Computed values

r²SCAN gives SrRu2As2 (I4/mmm) a modulus of elasticity in shear of 43 GPa and a Young's modulus (Y) of 109 GPa.
r2SCAN+U predicts that pyrochlore F3Fe has a modulus of elasticity in shear of 38 GPa and a Young's modulus (Y) of 95 GPa.